Calculated properties

## TlAgI2 [I4/mcm], electrons
HSE06+SOC results
Seebeck coefficient S at T = 900 K and doping concentration 1e+18 cm⁻³: -549 μV K⁻¹
Seebeck coefficient S at T = 900 K and doping concentration 1e+19 cm⁻³: -352 μV K⁻¹
Seebeck coefficient S at T = 900 K and doping concentration 1e+20 cm⁻³: -168 μV K⁻¹

## ZrO2 [P42/nmc], holes
HSE06+SOC results
Seebeck coefficient S at T = 900 K and doping concentration 1e+18 cm⁻³: 904 μV K⁻¹
Seebeck coefficient S at T = 900 K and doping concentration 1e+19 cm⁻³: 706 μV K⁻¹
Seebeck coefficient S at T = 900 K and doping concentration 1e+20 cm⁻³: 507 μV K⁻¹
Seebeck coefficient S at T = 900 K and doping concentration 1e+21 cm⁻³: 311 μV K⁻¹

## Li2O4U [Pnma, No. 62], holes
r2SCAN+SOC results
Seebeck coefficient S at T = 900 K and doping concentration 1e+18 cm⁻³: 812 μV K⁻¹
Seebeck coefficient S at T = 900 K and doping concentration 1e+19 cm⁻³: 614 μV K⁻¹
Seebeck coefficient S at T = 900 K and doping concentration 1e+20 cm⁻³: 415 μV K⁻¹
Seebeck coefficient S at T = 900 K and doping concentration 1e+21 cm⁻³: 215 μV K⁻¹

## AgF5Zn2 [Cmcm, No. 63], holes
r2SCAN+SOC results
Seebeck coefficient S at T = 900 K and doping concentration 1e+18 cm⁻³: 827 μV K⁻¹
Seebeck coefficient S at T = 900 K and doping concentration 1e+19 cm⁻³: 629 μV K⁻¹
Seebeck coefficient S at T = 900 K and doping concentration 1e+20 cm⁻³: 430 μV K⁻¹
Seebeck coefficient S at T = 900 K and doping concentration 1e+21 cm⁻³: 228 μV K⁻¹

## GeTe6Ti [C2/m, No. 12], conduction electrons
HSE06+SOC results
Seebeck coefficient S at T = 900 K and doping concentration 1e+18 cm⁻³: -24 μV K⁻¹
Seebeck coefficient S at T = 900 K and doping concentration 1e+19 cm⁻³: -212 μV K⁻¹
Seebeck coefficient S at T = 900 K and doping concentration 1e+20 cm⁻³: -255 μV K⁻¹
Seebeck coefficient S at T = 900 K and doping concentration 1e+21 cm⁻³: -78 μV K⁻¹

## N2O5Zr4 [I4cm, No. 108], conduction electrons
HSE06+SOC results
Seebeck coefficient S at T = 900 K and doping concentration 1e+18 cm⁻³: -607 μV K⁻¹
Seebeck coefficient S at T = 900 K and doping concentration 1e+19 cm⁻³: -410 μV K⁻¹
Seebeck coefficient S at T = 900 K and doping concentration 1e+20 cm⁻³: -218 μV K⁻¹
Seebeck coefficient S at T = 900 K and doping concentration 1e+21 cm⁻³: -63 μV K⁻¹

## Ag2S2SnTe2Zn [Fmm2, No. 42], holes
HSE06+SOC results
Seebeck coefficient S at T = 900 K and doping concentration 1e+18 cm⁻³: -35 μV K⁻¹
Seebeck coefficient S at T = 900 K and doping concentration 1e+19 cm⁻³: 87 μV K⁻¹
Seebeck coefficient S at T = 900 K and doping concentration 1e+20 cm⁻³: 287 μV K⁻¹
Seebeck coefficient S at T = 900 K and doping concentration 1e+21 cm⁻³: 111 μV K⁻¹

## As2MgO6 [P-31m, No. 162], conduction electrons
HSE06+SOC results
Seebeck coefficient S at T = 900 K and doping concentration 1e+18 cm⁻³: -516 μV K⁻¹
Seebeck coefficient S at T = 900 K and doping concentration 1e+19 cm⁻³: -320 μV K⁻¹
Seebeck coefficient S at T = 900 K and doping concentration 1e+20 cm⁻³: -142 μV K⁻¹

## cubic Ag2O, holes
r2SCAN+SOC results
remark: The undoped crystal's own electrons and holes change the coefficient by 10 μV/K or more up to 10¹⁹ per cm³ at 300 K, up to 10²⁰ at 600 K and up to 10²⁰ at 900 K, and the second set's often at heavier doping and lower temperature too. Those values, of which some even have their sign reversed, hang on the gap, and on giving electrons and holes the same relaxation time. r2SCAN usually makes a gap too narrow. HSE06 gives these bands a gap of 0.99 eV
Seebeck coefficient S at T = 900 K and doping concentration 1e+18 cm⁻³: -61 μV K⁻¹
Seebeck coefficient S at T = 900 K and doping concentration 1e+19 cm⁻³: -41 μV K⁻¹
Seebeck coefficient S at T = 900 K and doping concentration 1e+20 cm⁻³: 144 μV K⁻¹
Seebeck coefficient S at T = 900 K and doping concentration 1e+21 cm⁻³: 168 μV K⁻¹

## Pt3Sc2Si2 [Pbam, No. 55], holes
r2SCAN+SOC results
remark: The undoped crystal's own electrons and holes change the coefficient by 10 μV/K or more up to 10²¹ per cm³ at 300 K, up to 10²¹ at 600 K and up to 10²¹ at 900 K, and the second set's often at heavier doping and lower temperature too. Those values hang on the overlap, and on giving electrons and holes the same relaxation time. HSE06 gives these bands no gap
Seebeck coefficient S at T = 900 K and doping concentration 1e+18 cm⁻³: 10 μV K⁻¹
Seebeck coefficient S at T = 900 K and doping concentration 1e+19 cm⁻³: 10 μV K⁻¹
Seebeck coefficient S at T = 900 K and doping concentration 1e+20 cm⁻³: 10 μV K⁻¹
Seebeck coefficient S at T = 900 K and doping concentration 1e+21 cm⁻³: 9 μV K⁻¹

## SrGeO3 [C2/c], electrons
r2SCAN+SOC results
Seebeck coefficient S at T = 900 K and doping concentration 1e+18 cm⁻³: -528 μV K⁻¹
Seebeck coefficient S at T = 900 K and doping concentration 1e+19 cm⁻³: -332 μV K⁻¹
Seebeck coefficient S at T = 900 K and doping concentration 1e+20 cm⁻³: -151 μV K⁻¹

## luzonite-type In0.25Ga0.75N, holes
HSE06+SOC results
Seebeck coefficient S at T = 900 K and doping concentration 1e+18 cm⁻³: 788 μV K⁻¹
Seebeck coefficient S at T = 900 K and doping concentration 1e+19 cm⁻³: 590 μV K⁻¹
Seebeck coefficient S at T = 900 K and doping concentration 1e+20 cm⁻³: 392 μV K⁻¹
Seebeck coefficient S at T = 900 K and doping concentration 1e+21 cm⁻³: 201 μV K⁻¹

## AuS2Sb2 [P21/m, No. 11], conduction electrons
HSE06+SOC results
Seebeck coefficient S at T = 900 K and doping concentration 1e+18 cm⁻³: 5 μV K⁻¹
Seebeck coefficient S at T = 900 K and doping concentration 1e+19 cm⁻³: 5 μV K⁻¹
Seebeck coefficient S at T = 900 K and doping concentration 1e+20 cm⁻³: 5 μV K⁻¹
Seebeck coefficient S at T = 900 K and doping concentration 1e+21 cm⁻³: 3 μV K⁻¹

## SiSrZn [P63/mmc, No. 194], conduction electrons
r2SCAN+SOC results
remark: The undoped crystal's own electrons and holes change the coefficient by 10 μV/K or more up to 10²¹ per cm³ at 300 K, up to 10²¹ at 600 K and up to 10²¹ at 900 K, and the second set's often at heavier doping and lower temperature too. Those values hang on the overlap, and on giving electrons and holes the same relaxation time. r2SCAN can close a real gap. HSE06 gives these bands no gap
Seebeck coefficient S at T = 900 K and doping concentration 1e+20 cm⁻³: -12 μV K⁻¹
Seebeck coefficient S at T = 900 K and doping concentration 1e+21 cm⁻³: -33 μV K⁻¹

## Mo3S4Te2 [P3m1, No. 156], holes
r2SCAN+SOC results
remark: The undoped crystal's own electrons and holes change the coefficient by 10 μV/K or more up to 10²⁰ per cm³ at 300 K, up to 10²¹ at 600 K and up to 10²¹ at 900 K, and the second set's often at heavier doping and lower temperature too. Those values, of which some even have their sign reversed, hang on the overlap, and on giving electrons and holes the same relaxation time. r2SCAN can close a real gap. HSE06 gives these bands no gap
Seebeck coefficient S at T = 900 K and doping concentration 1e+18 cm⁻³: -9 μV K⁻¹
Seebeck coefficient S at T = 900 K and doping concentration 1e+19 cm⁻³: -8 μV K⁻¹
Seebeck coefficient S at T = 900 K and doping concentration 1e+20 cm⁻³: 0 μV K⁻¹
Seebeck coefficient S at T = 900 K and doping concentration 1e+21 cm⁻³: 38 μV K⁻¹

## B4Ir4Y [P42/n, No. 86], holes
r2SCAN+SOC results
remark: The undoped crystal's own electrons and holes change the coefficient by 10 μV/K or more up to 10²¹ per cm³ at 300 K, up to 10²¹ at 600 K and up to 10²¹ at 900 K, and the second set's often at heavier doping and lower temperature too. Those values hang on the overlap, and on giving electrons and holes the same relaxation time. r2SCAN can close a real gap. HSE06 gives these bands no gap
Seebeck coefficient S at T = 900 K and doping concentration 1e+18 cm⁻³: 13 μV K⁻¹
Seebeck coefficient S at T = 900 K and doping concentration 1e+19 cm⁻³: 13 μV K⁻¹
Seebeck coefficient S at T = 900 K and doping concentration 1e+20 cm⁻³: 13 μV K⁻¹
Seebeck coefficient S at T = 900 K and doping concentration 1e+21 cm⁻³: 13 μV K⁻¹

## Zn4B6O12S [I-43m], electrons
HSE06+SOC results
Seebeck coefficient S at T = 900 K and doping concentration 1e+18 cm⁻³: -552 μV K⁻¹
Seebeck coefficient S at T = 900 K and doping concentration 1e+19 cm⁻³: -355 μV K⁻¹
Seebeck coefficient S at T = 900 K and doping concentration 1e+20 cm⁻³: -171 μV K⁻¹

## CuMgO4V [Cmcm, No. 63], holes
HSE06+SOC results
Seebeck coefficient S at T = 900 K and doping concentration 1e+18 cm⁻³: 857 μV K⁻¹
Seebeck coefficient S at T = 900 K and doping concentration 1e+19 cm⁻³: 658 μV K⁻¹
Seebeck coefficient S at T = 900 K and doping concentration 1e+20 cm⁻³: 460 μV K⁻¹
Seebeck coefficient S at T = 900 K and doping concentration 1e+21 cm⁻³: 261 μV K⁻¹

## LaNO2Ti [I212121, No. 24], holes
r2SCAN+SOC results
Seebeck coefficient S at T = 900 K and doping concentration 1e+18 cm⁻³: 722 μV K⁻¹
Seebeck coefficient S at T = 900 K and doping concentration 1e+19 cm⁻³: 524 μV K⁻¹
Seebeck coefficient S at T = 900 K and doping concentration 1e+20 cm⁻³: 327 μV K⁻¹
Seebeck coefficient S at T = 900 K and doping concentration 1e+21 cm⁻³: 137 μV K⁻¹

## Li3Sn4Zn2 [P63/mmc, No. 194], holes
HSE06+SOC results
Seebeck coefficient S at T = 900 K and doping concentration 1e+18 cm⁻³: 22 μV K⁻¹
Seebeck coefficient S at T = 900 K and doping concentration 1e+19 cm⁻³: 22 μV K⁻¹
Seebeck coefficient S at T = 900 K and doping concentration 1e+20 cm⁻³: 22 μV K⁻¹
Seebeck coefficient S at T = 900 K and doping concentration 1e+21 cm⁻³: 25 μV K⁻¹

## PbTe [P63/mmc, No. 194], holes
HSE06+SOC results
Seebeck coefficient S at T = 900 K and doping concentration 1e+19 cm⁻³: 9 μV K⁻¹
Seebeck coefficient S at T = 900 K and doping concentration 1e+20 cm⁻³: 71 μV K⁻¹
Seebeck coefficient S at T = 900 K and doping concentration 1e+21 cm⁻³: 140 μV K⁻¹

## AgAsF6 [R-3], holes
HSE06+SOC results
remark: The holes are so heavy that they may hop rather than move in bands, which the calculation assumes
Seebeck coefficient S at T = 900 K and doping concentration 1e+18 cm⁻³: 901 μV K⁻¹
Seebeck coefficient S at T = 900 K and doping concentration 1e+19 cm⁻³: 702 μV K⁻¹
Seebeck coefficient S at T = 900 K and doping concentration 1e+20 cm⁻³: 504 μV K⁻¹
Seebeck coefficient S at T = 900 K and doping concentration 1e+21 cm⁻³: 303 μV K⁻¹

## Bi2Hf2Ni4Sb2Zr [I-42m, No. 121], conduction electrons
HSE06+SOC results
Seebeck coefficient S at T = 900 K and doping concentration 1e+18 cm⁻³: -95 μV K⁻¹
Seebeck coefficient S at T = 900 K and doping concentration 1e+19 cm⁻³: -383 μV K⁻¹
Seebeck coefficient S at T = 900 K and doping concentration 1e+20 cm⁻³: -295 μV K⁻¹
Seebeck coefficient S at T = 900 K and doping concentration 1e+21 cm⁻³: -132 μV K⁻¹

## AlGaSe2Te2Zn [P1, No. 1], holes
HSE06+SOC results
Seebeck coefficient S at T = 900 K and doping concentration 1e+18 cm⁻³: 647 μV K⁻¹
Seebeck coefficient S at T = 900 K and doping concentration 1e+19 cm⁻³: 450 μV K⁻¹
Seebeck coefficient S at T = 900 K and doping concentration 1e+20 cm⁻³: 263 μV K⁻¹
Seebeck coefficient S at T = 900 K and doping concentration 1e+21 cm⁻³: 122 μV K⁻¹